Simulation summary

With BEEF-vdW, we obtain for the (0 1 0) facet of ordered PbS₀.₂Te₀.₈ (C2/m) (9.0 Å slab) (remark: doubtful: it includes the strain energy of another functional's geometry) a γ_surf of 0.27 J m-2.
Calculations on Fe5 Ga1 Ge2 (I4/mmm) with r2SCAN yield a modulus of elasticity in shear of 58 GPa and a Young modulus of 153 GPa.
With r2SCAN, we obtain for Ag2 Cu2 S4 Ti1 (I4̄2m) (remark: signs depend on the cell's orientation) a r63^ion of 0.71 pm/V and a r41^ion of 2.06 pm/V.
With optB88-vdW, we obtain for Ni substituting for Cu in LaCuZnGa2 (I-4m2) (1 in 5) a mean density of states in a window of roughly ±0.4 eV centred on EF of 0.508 states/eV per atom.
With HSE06, we obtain for Ca1 I1 O6 Rb1 Sr1 (R3) a theoretical bandgap energy of 4.47 eV.
Calculations on Ag1 Ca1 Pd1 Zn1 (R3m) with TM yield a mean density of states in a window of roughly ±0.4 eV centred on EF of 0.413 states/eV per atom.
Calculations on Ag4 Ca1 Zn2 (I4/mmm) with r2SCAN yield a 450 nm reflectance of 70 %, a 550 nm reflectance of 75 %, a 633 nm reflectance of 79 % and a 650 nm reflectance of 80 %.
Calculations on Ag2BeSnSe4 (I-42m) with r2SCAN with spin–orbit coupling yield a hole-band spin splitting of 13 meV, a valence-band linear Rashba/Dresselhaus spin-splitting coefficient of 1.0 eV Å, an energy separation of the spin-split conduction bands of 14 meV and a k-linear conduction-band spin-splitting coefficient of 1.1 eV Å.
With HSE06 with spin–orbit coupling, we obtain for holes in Ti3GaC2 (P63/mmc) a thermopower S with 1e+18 carriers/cm³ at 300 K of 8 μV/K, a thermopower S with 1e+19 carriers/cm³ at 300 K of 8 μV/K, a thermopower S with 1e+20 carriers/cm³ at 300 K of 8 μV/K and a thermopower S with 1e+21 carriers/cm³ at 300 K of 8 μV/K.
Calculations on Bi1 Sb2 Sr1 (P4/mmm) with r2SCAN+rVV10 (remark: metallic, and in good metals electrons carry most of the heat) yield a Pugh's ratio B/G of 3.75, a longitudinal speed of sound of 3.02 km/s, a vt of 1.34 km/s, a Debye velocity of 1.51 km/s, a T_Debye of 145 K and a minimum lattice contribution to the thermal conductivity of 0.33 W m-1 K-1.
With r2SCAN, we obtain for ditantalum silicide (I4/mcm) a V/N of 16.0 Å³/atom.
With r2SCAN, we obtain for Ag2 F8 Hg1 Tc1 (P2/m) a theoretical direct band gap of 1.37 eV and a theoretical electronic band gap Eg with SOC included of 1.29 eV.